Calculated properties

According to r2SCAN, CdN6 (space group C2) has a unit-cell volume (Z = 4) of 400.7 Å³. At the r2SCAN level, CoAgF6 (space group P-1) shows a unit-cell volume of 97.36 Å³, a number of formula units Z of 1 and a volume per atom of 12.17 Å³. According to HSE06, CdLaHg4 (space group P4/mmm) has a unit-cell volume (6 atoms) of 151.8 Å³ and a volume per atom of 25.29 Å³. At the LDA level, GaIn2Ag3O6 (space group C2/m) shows a unit-cell volume (Z = 2) of 316.3 Å³ and a volume per atom of 13.18 Å³. According to PET-OMat-S (machine-learned potential), CdZn2Co6Si3 (space group Cmmm) has a unit-cell volume of 283.6 Å³, a number of atoms in the cell of 24 and a volume per atom of 11.82 Å³. At the MACE-MPA-0+D3(BJ) (machine-learned potential) level, NaTaO3 (sodium tantalum oxide) (space group Fd-3m) shows a unit-cell volume (Z = 16) of 1138 Å³. According to rev-vdW-DF2, Cu2LaSi2 (space group I4/mmm) has a unit-cell volume (Z = 2) of 170.2 Å³. According to PBEsol, Mo2CuAl5 (space group P4/mmm) has a unit-cell volume of 115.2 Å³ and a number of formula units Z of 1.